Simulation summary

MnSO4·H2O [C2/c]
functional: r2SCAN+U
H NQCC (absolute value): 0.222 MHz
highest H NQR frequency: 0.171 MHz
V<sub>zz</sub> at the S nucleus: -1.07 ×10²¹ V/m²
η of the EFG at S: 0.88
S NQCC (absolute value): 1.80 MHz
highest S NQR frequency: 1.01 MHz

Sr<sub>2</sub>YbS<sub>3</sub> (strontium ytterbium sulfide) [P-3m1, no. 164]
functional: r2SCAN+rVV10
bulk resistivity times mean free path along the axis where the product is largest: 205 ×10⁻¹⁶ Ω m²

amorphous arsenic-selenium (32 at.% As and 68 at.% Se)
functional: r2SCAN+D3
remark: a learned potential made the glass
per-atom formation energy: -0.005 eV atom⁻¹

YSc<sub>3</sub>O<sub>6</sub> (yttrium scandium oxide) [Ia-3, no. 206], (111) surface, outermost layer 3 O, subsurface 6 O, from the bulk band edges
functional: DFT-r2SCAN
surface electron affinity (EA): 2.26 eV

LiTlReCl<sub>6</sub> (lithium thallium rhenium chloride) [P-31c, no. 163]
functional: r2SCAN+rVV10
NN Re–Cl separation: 2.36 Å
NN Li–Cl separation: 2.53 Å
NN Tl–Cl separation: 3.13 Å

As1 H2 Rb1 [Pmmn, no. 59]
functional: DFT-r2SCAN
V<sub>zz</sub> at the Rb nucleus: 1.33 ×10²¹ V/m²
η of the EFG at Rb: 0.57
Rb NQCC (absolute value): 4.28 MHz
highest Rb NQR frequency: 2.25 MHz
V<sub>zz</sub> at the As nucleus: -32.3 ×10²¹ V/m²
η of the EFG at As: 0.62

triclinic Ag2 Cl8 Ru1 Sr1 [#2]
functional: r2SCAN+rVV10
cell volume per atom: 23.9 Å³ per atom

SrMnRhGe<sub>2</sub> (strontium manganese rhodium germanide) [I-4m2, no. 119]
functional: DFT-HSE06
calculated bandgap energy: 0.00 eV

W (110) (Im-3m) grown on HfO<sub>2</sub> (111) (Fm-3m)
functional: r2SCAN+rVV10
d<sub>min</sub> (film–substrate): 2.16 Å
interface dipole (ID): 1.12 eV

In2SnO5 [Cmcm]
functional: DFT-r2SCAN
ε(0): 10.3

ordered Cs<sub>0.5</sub>Rb<sub>0.5</sub>SnSb [P3m1, no. 156]
functional: r2SCAN+rVV10
NN Sn–Sb separation: 2.92 Å
NN Rb–Sb separation: 3.64 Å
NN Cs–Sb separation: 3.78 Å

ScTiSnN (scandium titanium tin nitride) [P-3m1, no. 164]
functional: r2SCAN-L
cell volume per atom: 15.7 Å³ per atom